First-principles data

Task: estimate the r²SCAN result for ErAgSn (space group F-43m) (remark: another spin order may be lower).
Answer: magnetic moment per formula unit 2.89 μB

Task: estimate the rSCAN result for vanadium(II) iodide (space group P-3m1) (remark: other calculations of this phase find no net moment).
Answer: magnetic moment 3.0 μB/formula unit

Q: What does r²SCAN give for double perovskite Ca2AlNbO6?
A: The total moment μ_tot is 0.00 μB per formula unit.

Task: estimate the HSE result for MnPd2Pt2Zn3 (space group Pmmm) (remark: another spin order may be lower).
Answer: magnetic moment per formula unit 4.86 μB

Task: estimate the B3LYP result for Mg31GaGe16 (space group I-43m).
Answer: total magnetic moment per formula unit 0.00 μB

Q: What does OFR2 give for Fe7Ga (space group I4/mmm)?
A: The net moment is 16.86 μB/formula unit.

Task: estimate the r²SCAN result for CuB3Se5 (space group P1).
Answer: total spin moment 0.00 μB per formula unit

Task: estimate the r²SCAN+rVV10 result for InGeSe3 (space group R-3).
Answer: total magnetic moment per formula unit 0.00 μB